Computed values

BaPdSiGe2 (I4mm), (100) facet, 4.5 Å thin film by GGA-PBEsol → DOS within ~0.2 eV of EF 0.658 states/eV per atom
Pd2AgSn4 (R-3m), (10-11) facet, 11.2 Å thin film by r²SCAN → DOS within ~0.2 eV of EF 0.323 states/eV per atom
Mn3Ga2Si (Cmmm) by HSEsol → DOS within ~0.2 eV of EF 0.433 states/eV per atom, spin polarization P close to the Fermi level -33.57 %, maximum local spin moment 3.913 μB
Ge7C (Pmm2), (010) biaxial strain, ε∥ = +3%, ε⊥ = 0 by HSE → DOS within ~0.2 eV of EF 0.022 states/eV per atom
EuRuAs (P4/nmm) by rVV10+SOC → DOS within ~0.2 eV of EF 1.670 states/eV per atom, maximum local spin moment 6.542 μB, largest single-atom μ_orb (magnitude) 0.354 μB
Ti2FeIr2PdAl2 (P-4m2) by HSEsol → DOS within ~0.2 eV of EF 0.300 states/eV per atom, spin polarization P close to the Fermi level 17.18 %, maximum local spin moment 2.377 μB
MgAl2B6 (P6/mmm), (10-10) facet, 18.2 Å thin film by HSE → DOS within ~0.2 eV of EF 0.110 states/eV per atom
CoAuCu (P3m1), ε_biax = +3% in the (11-20) plane by WC → DOS within ~0.2 eV of EF 0.989 states/eV per atom, average vF 3.327 10⁵ m/s, spin polarization P close to the Fermi level -69.53 %, maximum local spin moment 1.738 μB, ΔE vs. the undeformed cell 19.91 meV per atom, average in-plane stress (σxx + σyy)/2 (tensile > 0) 7.479 GPa
Nb2Se3 (P2_1/m), [001]–[010] shear strain: +4.5% by HSE → DOS within ~0.2 eV of EF 0.278 states/eV per atom, ΔE vs. the undeformed cell 6.854 meV per atom, τ 2.367 GPa
Au2Cu3In (P-62m), (10-10) facet, 12.7 Å thin film by GGA-PBEsol (remark: doubtful: the cells may differ in a second way, such as a distortion that only some of them made, so their differences needn't come from the stated change) → DOS within ~0.2 eV of EF 0.324 states/eV per atom
Ni4CuAl3 (P4/mmm), (110) facet, 4.1 Å thin film by GGA-PBEsol (remark: doubtful) → DOS within ~0.2 eV of EF 0.611 states/eV per atom
Ta2Mo (P-3m1), (10-10) facet, 11.9 Å thin film by HSE → DOS within ~0.2 eV of EF 0.723 states/eV per atom
Ge3Se4 (C2/m), (010) facet, 9.3 Å thin film by r2SCAN+SOC → DOS within ~0.2 eV of EF 0.283 states/eV per atom
Hf2AsP (R-3m), (10-10) surface, 4.3 Å film by r²SCAN → DOS within ~0.2 eV of EF 0.557 states/eV per atom
Ta7Cr6 (R-3m), (10-11) facet, 12.6 Å thin film by HSEsol → DOS within ~0.2 eV of EF 0.615 states/eV per atom
B2 CoFe (Pm-3m), +1.6% uniaxial strain along [001] by mTASK → DOS within ~0.2 eV of EF 0.172 states/eV per atom, average vF 10.96 10⁵ m/s, spin polarization P close to the Fermi level 27.84 %, maximum local spin moment 3.107 μB; vs lab value: unstrained CoFe (Pm-3m): ordered moment 2.9 μB (for Fe, ordered alloy, neutron diffraction and magnetometer)
MoPSb (Cmc2_1), ε_biax = -2.4% in the (100) plane by r²SCAN → DOS within ~0.2 eV of EF 0.219 states/eV per atom, ΔE vs. the undeformed cell 19.67 meV per atom, average in-plane stress (σxx + σyy)/2 (tensile > 0) -7.415 GPa
Sc2InS (R-3m), -1.5% axial strain in the [1-100] direction by GGA-PBEsol → DOS within ~0.2 eV of EF 0.495 states/eV per atom, average vF 4.047 10⁵ m/s, ΔE vs. the undeformed cell 1.370 meV per atom, uniaxial stress (+ tensile, − compressive) -1.509 GPa
TaMo3 (Fm-3m) by GGA-PBEsol → DOS within ~0.2 eV of EF 0.474 states/eV per atom, average vF 7.184 10⁵ m/s, Hill-averaged shear modulus GH 115.7 GPa, VRH Young's modulus 303.0 GPa, C11 467.8 GPa, C12 164.2 GPa
YPo (Fm-3m), (001) surface, 15.6 Å film by TM → DOS within ~0.2 eV of EF 0.423 states/eV per atom
LaPtNiSi (R3m), on the lattice of LaPtNiAl by HISS+SOC → DOS within ~0.2 eV of EF 0.384 states/eV per atom, average vF 7.066 10⁵ m/s
YRu2Cu3 (P6/mmm) by WC → DOS within ~0.2 eV of EF 0.868 states/eV per atom
CoNi2Si6 (P-3m1) by r²SCAN → DOS within ~0.2 eV of EF 0.141 states/eV per atom
Au3Zn2Al (Cmmm), P = 7.5 GPa by r2SCAN+SOC → DOS within ~0.2 eV of EF 0.198 states/eV per atom